Computed values

revTPSS predicts that Ta6MoFe (I4/mmm) has a net moment per formula unit of 0.00 μB. DFT (r2SCAN) gives IrPd11Au4Sn12Sb4 (Cm) a net magnetic moment of 0.00 μB/formula unit. DFT (LDA) gives NiCo2Sn2 (Pmma) a total spin moment per formula unit of 0.00 μB. DFT (r2SCAN) predicts that Hg4BeSe5 (I-4) has a total magnetic moment per formula unit of 0.00 μ_B. r2SCAN+rVV10 predicts that Rb3NbTe4 (I-43m) has a magnetic moment of 0.00 μB/formula unit. DFT (r2SCAN) gives Ti4Nb3Pd (Pmmm) a total spin moment per formula unit of 0.00 μB. OFR2 predicts that Fe7Al2 (P-3m1) has a magnetic moment of 15.02 μB/formula unit. DFT-PBEsol gives Y2PdAg (Fm-3m) a total magnetic moment per formula unit of 0.00 μB. r2SCAN+rVV10 predicts that Sr3Pd3GeP2 (P-6m2) has a net moment of 0.00 μB/formula unit. DFT (r2SCAN) predicts that Li2(BH4)Br (Pna21) has a total magnetic moment of 0.00 μB/formula unit. DFT (r2SCAN) gives CrRh4CuAl2 (P4/mmm) a net magnetic moment of 0.00 μB/formula unit. DFT-PBE predicts that CoAg (Cmmm) (remark: another spin order may be lower) has a total spin moment of 1.73 μB/formula unit. DFT (r2SCAN) predicts that Nb2MoZn6 (P3m1) has a net magnetic moment of 0.00 μB/formula unit. DFT-PBEsol gives Nb2CuZn2Al (C2/m) a total spin moment per formula unit of 0.00 μB. TM gives MnCoTe2 (P-4m2) (remark: other calculations of this phase find no net moment) a total magnetic moment per formula unit of 4.67 μB. r2SCAN+rVV10 predicts that Ga(OCN)3 (Cm) has a total spin moment of 0.00 μB per formula unit. DFT (r2SCAN) gives LaY2Au3 (P21/m) a total magnetic moment of 0.00 μB/formula unit. LDA (VWN) predicts that MnCoGe (I4mm) (remark: another spin order may be lower) has a magnetic moment of 2.74 μB per formula unit. hybrid DFT (HSE06) gives Tl2TiWO6 (R3m) a total spin moment of 0.00 μB per formula unit. r2SCAN+U predicts that TiV3O9 (C2/m) (remark: the magnetic order is undecided) has a total magnetic moment of 0.99 μB/formula unit. HSE12s predicts that MnInAl (P42/mmc) (remark: not the ground state) has a net moment of 3.79 μB/formula unit. DFT (r2SCAN) predicts that KMnIrP2 (I-4m2) has a magnetic moment of 1.91 μB/formula unit. rev-vdW-DF2 predicts that (BrCl)(Cl2)(ICl3) (P1) has a magnetic moment of 0.00 μB/formula unit. DFT-PBE gives Lu3V3C5 (P63/mmc) a magnetic moment of 0.04 μB per formula unit.